Calculated properties

Q: What does Boltzmann equation in r2SCAN give for Ag₆IrF₁₂ (R3̄, rhombohedral)?
A: The mean width of the phonons, as a share of their frequency, in r2SCAN at 300 K is 13.7 %.